Calculated properties

Na2InAlSe4 [I-4]
functional: AM05
computed VBM–CBM gap: 1.99 eV

BaMgAu [P-62m], +1.5% uniaxial strain along [11-20]
functional: PBEsol
computed VBM–CBM gap: 0.00 eV

MnGa2Br2Cl6 [C2/m]
functional: HSE06
computed VBM–CBM gap: 4.76 eV

HfZr5Rh4Cu2 [I4mm], +4.5% biaxial strain in the (110) plane
functional: r²SCAN+SOC
computed VBM–CBM gap: 0.00 eV